1. Au2GaSb (space group R3m): MACE-MPA-0 (machine-learned potential) min. optical phonon freq. at Γ (imag. as negative) 49.63 cm^-1
2. LiScVCl6 (space group P-31c): r²SCAN+U Nv at 300 K 1.7e+21 per cm³, valence-band separation Ev1 − Ev2 within the VBM spin channel 0.00 eV, energy offset to the valence-band maximum of the other spin channel 2.03 eV
3. Ba3Ni3Ga8 (space group Immm): r2SCAN DOS at EF 0.34 per eV per atom
4. Rb3LaI6 (space group C2/m): r2SCAN mass density 3.603 g/cm³, mean nearest-neighbor separation 3.323 Å, lattice constant a 15.28 Å, b-axis lattice constant 9.070 Å, lattice parameter c 9.155 Å, cell angle beta (conventional cell) 122.8 degrees
5. Nb10Ge6S (space group P-31m): r2SCAN cell volume per atom 16.4 Å³ per atom
6. TiCu4Zn5 (space group P4/mmm): r2SCAN product of resistivity and electron mean free path along the least favourable axis 17.0 ×10⁻¹⁶ Ω m²
7. C10H12N2Se4 (space group P-1): HSE06+BSE lowest direct exciton binding energy 1.569 eV, energy of the first bright exciton 2.609 eV
8. Mg2Ga2Se3S2 (space group P-3m1): HSE06 computed electronic band gap of a single layer 1.79 eV
9. Sr2ZrPbO6 (space group R3): HSE06 computed band gap Eg 3.89 eV
10. Ga0.75Al0.25As/AlP0.5625As0.4375 heterojunction grown on GaAs(001): HSE06 + spin-orbit coupling CBM of AlP0.5625As0.4375 relative to Ga0.75Al0.25As -0.343 eV, VBM of Ga0.75Al0.25As relative to AlP0.5625As0.4375 0.622 eV, computed energy gap of Ga0.75Al0.25As 1.623 eV, computed energy gap of AlP0.5625As0.4375 1.902 eV
11. PdAuNiSn2 (space group P3m1), (10-10) plane strained biaxially by +0.5%: r2SCAN min. optical phonon freq. at Γ (imag. as negative) 55.99 cm^-1
12. BaCu2O2 (space group I4_1/amd), native barium interstitial: HSE06 (remark: further charges may be stable) E(2+/+) - E_VBM 2.49 eV, E_CBM - E(2+/+) 0.09 eV, E(+/0) - E_VBM 2.56 eV, donor ionization energy (+/0) 0.02 eV
13. CaFe2NpO6 (space group P1): r²SCAN+U Np local moment 1.18 Bohr magnetons
14. AcNiReO6 (space group P312): r²SCAN+U Ni 3d orbital occupancy per atom 8.2, DOS-weighted average of E − E_VBM over occupied Ni 3d states -2.44 eV, Ac 6d orbital occupancy per atom 0.9, DOS-weighted average of E − E_VBM over occupied Ac 6d states -3.63 eV, Ac 5f orbital occupancy per atom 0.4, DOS-weighted average of E − E_VBM over occupied Ac 5f states -2.92 eV
15. Zr2VAl3 (space group R-3m), NSP calculation: r2SCAN DOS near EF (about ±0.4 eV) 0.823 states/eV per atom
16. Sn2PbBi2 (space group I4/mmm): PBEsol cell volume per atom 30.8 Å³ per atom